Calculated properties

Mn2 Pt1 Sc3 (P4/mmm, #123) was studied in MACE-MPA-0 (machine-learned potential), where its unit cell volume (Z = 1) equals 105.3 Å³.
Ga5 In1 N6 (Cm, #8) was studied in r2SCAN, where its unit cell volume equals 288.4 Å³ and its number of atoms in the cell equals 24.